Simulation summary

formula; space group; functional; result
cubic CaNbO3; -; MACE-MPA-0 (machine-learned potential); "unit-cell volume 65.85 Å³; number of formula units Z 1"
orthorhombic CoNiVSi3; I2_12_12_1, No. 24; DFT-HSE06; "conventional cell volume 307.7 Å³; number of atoms in the cell 24"
hexagonal TiTaAlN; P-6m2, No. 187; MS2; cell volume (Z = 2) 106.9 Å³
monoclinic C16H20N2O; C2, No. 5; r²SCAN+rVV10; "cell volume 1393 Å³; number of formula units Z 4; volume per atom 8.930 Å³"
PbHgS2; R3m; PET-MAD-S 1.6 (machine-learned potential); "cell volume (hexagonal axes) 731.4 Å³; number of formula units Z 6"
orthorhombic SnSiO4; C222_1, No. 20; DFT-PBEsol; "unit-cell volume 389.8 Å³; number of atoms in the cell 24"
IrBe4Al; F-43m; r²SCAN+rVV10; "volume of the conventional unit cell (24 atoms) 225.4 Å³; volume per atom 9.390 Å³"
rhombohedral Hg2SeTe; R3m, No. 160; r²SCAN+SOC; "volume of the conventional unit cell (hexagonal axes) 385.9 Å³; number of formula units Z 3"
Pt2Si; I4/mmm; DFT-PBEsol; "volume of the unit cell (Z = 2) 91.80 Å³; volume per atom 15.30 Å³"
orthorhombic SiO2 (silicon(IV) oxide); Pccn, No. 56; rigid-ion Morse (force field); "conventional cell volume 327.8 Å³; number of formula units Z 8"
rock-salt LaN; Fm-3m; MACE-MPA-0 (a learned potential that was trained on PBE), at its own relaxed structure and not DFT's; "cell volume V 149.0 Å³; number of atoms in the cell 8"
monoclinic PtP2 (platinum diphosphide); C2/c, No. 15; PET-OMat-S (machine-learned potential); volume of the conventional unit cell (Z = 4) 205.8 Å³
demicheleite-(Br) (bismuth thiobromide); Pnma, No. 62; r²SCAN+D3(BJ); "volume of the conventional unit cell 329.5 Å³; number of formula units Z 4; volume per atom 27.46 Å³"
hexagonal Au5Ag; P-62m, No. 189; r²SCAN+SOC; "volume of the conventional unit cell (Z = 1) 104.1 Å³; volume per atom 17.35 Å³"
monoclinic TiBr2 (titanium(II) bromide); Cm, No. 8; r²SCAN+D3(BJ); "cell volume V 135.5 Å³; number of formula units Z 2"
orthorhombic Ba2SrTi3O9; Amm2, No. 38; DFT-PBE; "conventional cell volume 392.5 Å³; number of formula units Z 2; volume per atom 13.08 Å³"